Calculated properties

Task: estimate the r2SCAN with HSE06 band edges result for Zr5Si3 on Si(111), with segregated Ba (remark: this method failed its lab check).
Answer: n-type barrier height 0.08 eV and p-type barrier height 1.04 eV

Q: What does rev-vdW-DF2 give for Ta2P3 (C2/m)?
A: The density of electronic states g(E) within roughly 0.2 eV on either side of the Fermi level is 0.503 states/eV per atom.

Task: estimate the r2SCAN result for the (021) surface of ScTa4B6 (Cmmm) (ending in Ta over Sc).
Answer: electron work function 3.57 eV

Q: What does r2SCAN give for FeNi4Ir (Cmmm)?
A: The μ0M is 1.14 T and the spin polarization P at the Fermi energy is -41 %.

Q: What does PBEsol give for the (010) surface of ZnBeS2 (Cm) (5.4 Å film)?
A: The calculated Eg is 2.25 eV.

Q: What does r2SCAN give for Ga2Ag2Mg (I4/mmm)?
A: The calculated Eg is 0.00 eV.

Task: estimate the r2SCAN and r2SCAN+rVV10 result for ZrP2S6 (Fdd2) (remark: signs depend on the cell's orientation).
Answer: clamped-ion electro-optic coefficient r23 3.32 pm/V, clamped-ion electro-optic coefficient r33 -1.83 pm/V, clamped-ion electro-optic coefficient r42 2.72 pm/V, clamped-ion electro-optic coefficient r13 0.30 pm/V and clamped-ion electro-optic coefficient r51 0.20 pm/V

Task: estimate the r2SCAN+rVV10 result for GeN4H10F6 (P21/c).
Answer: electric field gradient Vzz at Ge 4.25 ×10²¹ V/m², electric field gradient asymmetry η at the germanium nucleus 0.05, absolute value of the nuclear quadrupole coupling constant of germanium 20.1 MHz and highest Ge NQR frequency 3.36 MHz

Task: estimate the PET-OMat-S (machine-learned potential) result for L21 AlCu2Sc.
Answer: enthalpy of formation -0.42 eV atom⁻¹

Task: estimate the r2SCAN result for the (001) surface of Pd3BaP2 (C2/m).
Answer: E_surf 0.74 J/m2

Task: estimate the PBEsol result for NbBaCN (P4/nmm).
Answer: enthalpy of formation -0.71 eV atom⁻¹

Task: estimate the r2SCAN result for Cu2ErSi2 (I4/mmm).
Answer: Drude plasma frequency 4.90 eV, rms electron group velocity at EF 7.82 ×10⁵ m/s, bulk resistivity × electron mean free path 17.0 ×10⁻¹⁶ Ω m², lowest free-carrier plasma energy 4.63 eV, largest principal value of ωp 5.02 eV and ρλ product along the best axis 16.0 ×10⁻¹⁶ Ω m²

Q: What does r2SCAN+rVV10 give for I41md NbP(001) on Pm-3m Pd3Sn(110)?
A: The shortest nearest-neighbor distance across the interface is 2.46 Å.

Q: What does r2SCAN give for Ir2LaGe (I41/amd)?
A: The atomic volume is 19.8 Å^3/atom.

Task: estimate the r2SCAN+U result for TiMnBi2O6 (R3).
Answer: calculated direct band gap 2.53 eV and calculated Eg (with SOC) 1.99 eV

Q: What does r2SCAN give for Al2AuY2 (P4/mbm)?
A: The Im ε_inter at ħω = 0.5 eV is 53, the Im ε_inter at ħω = 0.75 eV is 29, the Im ε_inter at ħω = 1 eV is 18, the Im ε_inter at ħω = 1.25 eV is 18, the Im ε_inter at ħω = 1.5 eV is 22 and the Im ε_inter at ħω = 2 eV is 20.